Simulation summary

With HSE06, we obtain for an O self-interstitial (O_i) in amorphous Al25Si12.5O62.5 (remark: this method failed its lab check; a learned potential made the glass; HSE06 spreads holes too much in silica) a standard deviation over sites of the transition level above valence band (+1/0) of 0.58 eV, a standard deviation over sites of the transition level above valence band (0/-1) of 0.29 eV, a standard deviation over sites of the transition level above valence band (-1/-2) of 0.51 eV and a standard deviation over sites of the transition level above valence band (0/-2) of 0.27 eV.
With HSE06, we obtain for an Y substitutional on Hf (YHf) in amorphous Al25Hf12.5O62.5 (remark: this method failed its lab check; a learned potential made the glass) a standard deviation over sites of the transition level above valence band (0/-1) of 0.19 eV.
With HSE06, we obtain for an interstitial Co atom (Co_i) in amorphous La40O60 (remark: this method failed its lab check; a learned potential made the glass) a standard deviation over sites of the transition level above valence band (+3/+2) of 0.16 eV, a standard deviation over sites of the transition level above valence band (+2/+1) of 0.32 eV and a standard deviation over sites of the transition level above valence band (+1/0) of 0.15 eV.
Calculations on holes trapped by the film itself in amorphous Hf18.18Si18.18N18.18O45.45 with HSE06 (remark: this method failed its lab check in oxides; a learned potential made the glass) yield a standard deviation over sites of the transition level above valence band (+2/+1) of 0.70 eV, a standard deviation over sites of the transition level above valence band (+1/0) of 0.17 eV and a standard deviation over sites of the transition level above valence band (+2/0) of 0.29 eV.
Calculations on a P substitutional on Sn (PSn) in amorphous Sn33.33O66.67 with HSE06 (remark: this method failed its lab check; a learned potential made the glass; only 2 of 6 sites gave a value) yield a standard deviation over sites of the transition level above valence band (+1/0) of 0.19 eV, a standard deviation over sites of the transition level above valence band (0/-1) of 0.17 eV and a standard deviation over sites of the transition level above valence band (+1/-1) of 0.18 eV.
With HSE06, we obtain for a Re substitutional on Hf (ReHf) in amorphous Hf16.67Si16.67O66.67 (remark: this method failed its lab check; a learned potential made the glass) a standard deviation over sites of the transition level above valence band (+3/+2) of 0.70 eV, a standard deviation over sites of the transition level above valence band (+2/+1) of 0.55 eV, a standard deviation over sites of the transition level above valence band (+1/0) of 0.56 eV, a standard deviation over sites of the transition level above valence band (0/-1) of 0.28 eV and a standard deviation over sites of the transition level above valence band (+2/0) of 0.48 eV.
With HSE06, we obtain for a C substitutional on O (CO) in amorphous Te33.33O66.67 (remark: this method failed its lab check; a learned potential made the glass) a standard deviation over sites of the transition level above valence band (+2/0) of 0.32 eV and a standard deviation over sites of the transition level above valence band (0/-2) of 0.19 eV.